Calculated properties

MS-PBEl run on Bi2Se3 (space group #167), (0001) face, 13.0 Å slab (remark: doubtful: it includes the strain energy of another functional's geometry) finished: surface formation energy = 0.23 J/m^2
r2SCAN run on YAu4Zn2 (space group #139) finished: partial DOS of Y 4d states at EF per eV and Y atom = 0.89, partial DOS of Au 5d states at EF per eV and Au atom = 0.066, partial DOS of Zn 3d states at EF per eV and Zn atom = 0.006
HSE06 run on Ca2SiTeO7 (space group #74) finished: computed band gap = 4.09 eV
r2SCAN run on TaW (space group #74) finished: V/N = 16.8 Å³/atom
r2SCAN run on MgAl3SnN5 (space group #82) finished: density ρ = 4.17 g/cm3, formation energy with respect to competing phases = 79 meV atom⁻¹, cohesive energy Ec = 5.07 eV/atom
r2SCAN run on melt-quenched amorphous titanium-molybdenum-tungsten-silicon (58 at.% Ti, 24 at.% Mo, 6 at.% W and 12 at.% Si) (remark: a learned potential made the glass; this method failed its lab check) finished: total thermal conductivity κ_tot at 100 K = 1.97 W/(m·K), total thermal conductivity κ_tot at 150 K = 2.81 W/(m·K), total thermal conductivity κ_tot at 200 K = 3.59 W/(m·K), total thermal conductivity κ_tot at 250 K = 4.36 W/(m·K), total thermal conductivity κ_tot at 400 K = 6.65 W/(m·K), total thermal conductivity κ_tot at 500 K = 8.22 W/(m·K)
PBEsol run on Pd2Ga3 (space group #194) finished: V/N = 16.8 Å³/atom
r²SCAN+rVV10 with HSE06 band edges run on Mg2Al2Se5 (space group P-3m1), Se on Al's site, in the growth that favours it most (remark: further charges may be stable) finished: defect formation energy at mid-gap = 0.85 eV